At the MACE-MPA-0 (machine-learned potential) level, AgTa2 in P4/nmm (with the lattice vectors of Ta2Pd) (remark: without LO-TO splitting) shows a maximum zone-center phonon frequency (no LO-TO splitting) of 161 cm^-1.